Calculations on orthorhombic Sm6Zn2CuAl3 in Cmmm with DFT-HSE06 (remark: doubtful: it includes the strain energy of another functional's geometry) yield a Sm2ZnAl–Sm2CuAl mixing energy (P4/mmm endmembers as reference) of 9.323 meV atom⁻¹.